DFT results

Compound & Symmetry & Method & Net spin moment (with spin-orbit coupling) [μB per formula unit] \\
\hline
Tl2Fe2O7 & R-3m & r2SCAN+U & 7.98 \\